Formula; Symmetry; Functional; Result
GaAlBi2; I-42d; r²SCAN; "unit-cell volume 514.2 Å³; number of formula units Z 4"
InGa3Al2As6; Cm; HSE; unit-cell volume (Z = 2) 571.5 Å³
Au; -; EAM (force field); "cell volume (4 atoms) 67.92 Å³; volume per atom 16.98 Å³"
3R-TaS2; -; PBE+D3(BJ); "volume of the conventional unit cell (hexagonal axes) 168.5 Å³; number of formula units Z 3; volume per atom 18.72 Å³"
ZnIn4N4S; R3m; r²SCAN; conventional cell volume (hexagonal axes, 30 atoms) 488.8 Å³
LiSrVS4; I-4; GGA-PBE; "cell volume V 336.6 Å³; number of formula units Z 2; volume per atom 24.04 Å³"
WMoS4; Cm; rVV10; "unit cell volume 222.3 Å³; number of formula units Z 2; volume per atom 18.52 Å³"
Na3AgCl3Br; Pm-3m; r²SCAN; "cell volume V 182.1 Å³; number of atoms in the cell 8"